With OFR2, we obtain for rhombohedral CdMgSSe (space group R3m) ([0001] axis strained uniaxially by -1.5%) a computed smallest direct gap of 1.444 eV.